Simulation summary

r²SCAN+rVV10 gives Sb6Te2Se (space group P-3m1) (temperature: 300) a τ_4ph⁻¹/τ_tot⁻¹ for heat-carrying modes (r2SCAN-BTE, T = 300 K) of 21.7 % and a κ-weighted median phonon MFP (r2SCAN, BTE, 300 K) of 39.2 nm.
r2SCAN gives rhombohedral Pt3Cs4S5 (space group #148) (temperature: 300) a τ_4ph⁻¹/τ_tot⁻¹ for heat-carrying modes (r2SCAN-BTE, T = 300 K) of 9.1 % and a κ-weighted median phonon MFP (r2SCAN, BTE, 300 K) of 16.0 nm.